DFT results

[SevenNet-l3i5+D3(BJ) (machine-learned potential)] Bi2Te2S [#160]: volume of the conventional unit cell (hexagonal axes, 15 atoms) = 452.2 Å³, volume per atom = 30.15 Å³
[PBEsol+D3(BJ)+U] Zn2Cd2SSeTe2 [#42]: unit cell volume = 829.4 Å³, number of formula units Z = 4, volume per atom = 25.92 Å³
[vdW-DF-C09] BaPd2P2 (barium palladium phosphide) [#123]: unit cell volume (5 atoms) = 99.41 Å³
[DFT (r2SCAN)] LiPuNb2N4 (lithium plutonium niobium nitride) [#10]: unit-cell volume = 92.08 Å³, number of atoms in the cell = 8, volume per atom = 11.51 Å³